Simulation summary

Sr2ZnPBi (space group Cmc21) by r2SCAN+rVV10 => cell volume V (20 atoms) 574.3 Å³